Computed values

Task: estimate the r2SCAN with HSE06 band edges result for C on O's site in BaSi(PO4)2 in C2/m (site 8j at 0.02 0.25 0.33, in the growth that favours it most) (remark: further charges may be stable).
Answer: defect formation energy at the valence band maximum (q = +1) 2.42 eV, defect formation energy at the valence band maximum (q = 0) 4.70 eV, defect formation energy at the valence band maximum (q = -1) 8.59 eV and defect formation energy at the valence band maximum (q = -2) 14.05 eV

Q: What does r2SCAN with HSE06 band edges give for Sm on Ga's site in GaVO4 in C2/m (in the growth that favours it most) (remark: further charges may be stable)?
A: The defect formation energy at the valence band maximum (q = 0) is 3.13 eV.

Task: estimate the r2SCAN with HSE06 band edges result for a Ti vacancy defect (VTi) in perovskite calcium titanate in Pnma, orthorhombic (at the defect's most favorable μ limit) (remark: By its imaginary polar vibration the perfect crystal would distort at 0 K, and these numbers are for the undistorted form).
Answer: defect formation energy at the valence band maximum (q = +2) 3.06 eV, defect formation energy at the valence band maximum (q = +1) 4.29 eV, defect formation energy at the valence band maximum (q = 0) 5.57 eV, defect formation energy at the valence band maximum (q = -1) 7.49 eV, defect formation energy at the valence band maximum (q = -2) 9.44 eV and defect formation energy at the valence band maximum (q = -4) 11.45 eV

Task: estimate the r2SCAN+rVV10 with HSE06 band edges result for antisite Se on the Te sublattice (SeTe) in Mg3SeTe2 in Cc, monoclinic (Wyckoff site 4a, (x, y, z) = (0.39, 0.25, 0.64), atomic chemical potentials minimizing the defect formation energy).
Answer: defect formation energy at the valence band maximum (q = +1) -0.04 eV and defect formation energy at the valence band maximum (q = 0) 0.08 eV

Q: What does r2SCAN with HSE06 band edges give for a substitutional Cl impurity at the O site (ClO) in mullite-type Al4Bi2O9 (2d position, fractional coordinates 0, 0.5, 0.5, optimal growth conditions for forming this defect) (remark: further charges may be stable)?
A: The defect formation energy at the valence band maximum (q = +1) is -0.31 eV, the defect formation energy at the valence band maximum (q = 0) is 3.38 eV and the defect formation energy at the valence band maximum (q = -1) is 7.64 eV.

Task: estimate the r2SCAN+rVV10 with HSE06 band edges result for a substitutional S impurity at the As site (SAs) in As3GeSi2 in C2/m, monoclinic (4i, frac. coords. 0.33 0 0.33, growth conditions minimizing the defect's E_form).
Answer: defect formation energy at the valence band maximum (q = +1) 0.51 eV, defect formation energy at the valence band maximum (q = 0) 1.72 eV and defect formation energy at the valence band maximum (q = -1) 2.99 eV

Task: estimate the r2SCAN+rVV10 with HSE06 band edges result for La on Ba's site in Ba3P2Se8 in P21/c (site 4e at 0.25 0.07 0.47, in the growth that favours it most) (remark: further charges may be stable).
Answer: defect formation energy at the valence band maximum (q = +1) -0.04 eV